Crystal & Space group & Functional & Cell volume [Å³] & Number of atoms in the cell \\
\hline
C4Hf3Ti3 & P3m1, no. 156 & r2SCAN & 138.8 & 10 \\
chalcopyrite cadmium silicon phosphide & - & r²SCANh & 338.4 & 16 \\